Simulation summary

Compound & Space group & Theory & Result \\
\hline
orthorhombic PtAg$_5$ & Cmmm & r2SCAN meta-GGA & ρλ figure of merit along the worst transport axis 13.8 ×10⁻¹⁶ Ω m² \\
VRh2Zn & P4/mmm & r2SCAN meta-GGA & ρλ figure of merit along the worst transport axis 14.8 ×10⁻¹⁶ Ω m²; transport spin polarisation 68 % \\
orthorhombic Ba$_2$AuZn & Amm2 & r2SCAN meta-GGA & ρλ figure of merit along the worst transport axis 33.4 ×10⁻¹⁶ Ω m² \\
Cs2CuRuCl6 & P-3m1 & r2SCAN+rVV10 & ρλ figure of merit along the worst transport axis 807 ×10⁻¹⁶ Ω m²; transport spin polarisation -100 % \\
orthorhombic Cu$_8$Au$_4$Ge & Pmm2 & r2SCAN meta-GGA & ρλ figure of merit along the worst transport axis 14.1 ×10⁻¹⁶ Ω m² \\
hexagonal yttrium trialuminide (YAl$_3$) & P6$_3$/mmc & r2SCAN meta-GGA & ρλ figure of merit along the worst transport axis 21.9 ×10⁻¹⁶ Ω m² \\
tetragonal EuAg$_4$In$_8$ & I4/mmm & r2SCAN meta-GGA & ρλ figure of merit along the worst transport axis 19.8 ×10⁻¹⁶ Ω m² \\
tetragonal Sr$_2$Rh$_3$CuSb$_4$ & P$\bar{4}$m2 & r2SCAN meta-GGA & ρλ figure of merit along the worst transport axis 30.4 ×10⁻¹⁶ Ω m² \\